| formula | space group | system | functional | remark | result |
|---|---|---|---|---|---|
| PdPtB | P2/m, #10 | superlattice with a 2 + 2 repeat | DFT (PBEsol) | - | bulk modulus K 221 GPa |
| Na4HoNp3N8 | C2/m, #12 | - | DFT (r2SCAN) | - | formation energy -1.14 eV per atom |
| YNi2 | P6/mmm, #191 | - | DFT (r2SCAN) | - | mean Bader atomic volume of yttrium 15.1 Å3; mean Bader atomic volume of nickel 18.0 Å3 |
| Sr3O(CO4) | I4/mcm, #140 | F_O center, growth environment most conducive to this defect, lattice site 4c (0, 0, 0) | r²SCAN with HSE06 band edges | further charges may be stable | formation energy with the Fermi level at midgap 1.04 eV |
| Mg5Rh2(0001) surface | P63/mmc, #194 | half a layer of Mg termination above 3 Mg | DFT (r2SCAN) | - | workfunction 3.41 eV |
| Ca3InAs3 | Pnma, #62 | - | r²SCAN+rVV10 | - | mean Bader atomic volume of calcium 14.6 Å3; mean Bader atomic volume of indium 21.7 Å3; mean Bader atomic volume of arsenic 37.8 Å3 |
| HfTa2NbC4 | Pmm2, #25 | neutral v_Hf center, 32 atoms per supercell | DFT (PBEsol) | - | DOS near EF (about ±0.4 eV) 0.280 states/eV per atom |
| TiNbGe | I4/mmm, #139 | Sn_Nb center, 1 out of 10 | DFT (PBEsol) | - | substitution energy E_sub 1.49 eV |